First-principles data

Pb2HgSnTeSe3 in Pm was studied in r2SCAN meta-GGA, where its shortest distance from Te to its first shell of neighbours equals 2.952 Å and its longest distance from Te to its first shell of neighbours equals 3.479 Å.